Computed values

Crystal; Space group; Functional; Volume [Å³/atom]
Ta2NbCN2; Pm; r2SCAN; 11.7
Al3FeSc12; Cmmm; r2SCAN; 21.6
Fr4O4Pt; I4/m; r2SCAN+rVV10; 25.3
LaPbZr2; Cmcm; MACE-MPA-0 (machine-learned potential); 28.4